First-principles data

formula & space group & case & method & remark & formation energy [eV/atom] & expt. \\
\hline
Co2Ge & P-3m1 & - & DFT (r2SCAN) & - & 0.01 & - \\
Sc7Ag2Te2 & Imm2 & - & DFT (r2SCAN) & - & -0.57 & - \\
RbScTe2 & R-3m & - & hybrid DFT (HSE06) & - & -1.44 & - \\
K2WO4 & C2/m & - & BLYP & - & -2.39 & formation enthalpy = -1581 kJ/mol \\
Cs2Cu3SnF12 & R-3m & - & DFT (r2SCAN) & - & -2.42 & - \\
Sc2TiPt9 & P4/mmm & - & DFT (r2SCAN) & - & -1.07 & - \\
TiGeRuO6 & P2_1 & - & DFT (r2SCAN) & - & -2.10 & - \\
BaPdRhGe2 & C2 & - & DFT (PBEsol) & - & -0.70 & - \\
Cs2CO3 & P21/c & - & r2SCAN+D4 & - & -1.90 & formation enthalpy = -1127 kJ/mol \\
CaCu3Ru4O12 & Im-3 & - & DFT (r2SCAN) & - & -1.28 & - \\
Ti2ZnAl & P4/mmm & - & hybrid DFT (HSE06) & - & -0.30 & - \\
LaPdSn2 & Cmcm & - & r2SCAN+SOC & doubtful: it includes the strain energy of another functional's geometry & -0.85 & - \\
Cs3KTl2F9 & P-3m1 & - & DFT (r2SCAN) & - & -2.55 & - \\
Pt2Si3 & P-3m1 & - & hybrid DFT (HSE06) & doubtful: it includes the strain energy of another functional's geometry & -0.38 & - \\
KCu3Ni3Sc(P2O7)4 & P1 & - & r2SCAN+U & - & -2.21 & - \\
TaNiPtZn & F-43m & - & DFT (r2SCAN) & - & -0.41 & - \\
Li2RhSb & F-43m & - & DFT (PBEsol) & - & -0.55 & - \\
BaMgPt2Zn & I-4m2 & - & PET-MAD-S 1.6 (machine-learned potential) & - & -0.81 & - \\
ScAu2Zn & P4/mmm & - & hybrid DFT (HSE06) & doubtful: it includes the strain energy of another functional's geometry & -0.58 & - \\
Rh4CuCd5 & P4/m & - & DFT (r2SCAN) & - & -0.11 & - \\
GaTaMoO7 & P2_1/c & nonmagnetic calculation & r2SCAN+rVV10 & - & -2.45 & - \\
1T-CrTe2 & - & - & vdW-DF-cx & - & -0.17 & - \\
NaLaZr2O6 & R3 & - & N12 & doubtful: it includes the strain energy of another functional's geometry & -3.16 & - \\
Ti3Mn & Fm-3m & - & optB86b-vdW & - & -0.01 & - \\